Simulation summary

Task: estimate the r2SCAN+rVV10 result for cubic Al(111) covered by trigonal SiO2(10-10) (remark: an idealized interface; this method failed its lab check).
Answer: frozen-ion inverse interfacial capacitance -1.5 m²/F and interface contribution to EOT (frozen ions) -0.5 Å

Q: What does r2SCAN+rVV10 give for hexagonal Ti(0001) covered by cubic La2Hf2O7(110) (remark: an idealized interface; this method failed its lab check)?
A: The frozen-ion inverse interfacial capacitance is -0.2 m²/F and the interface contribution to EOT (frozen ions) is -0.1 Å.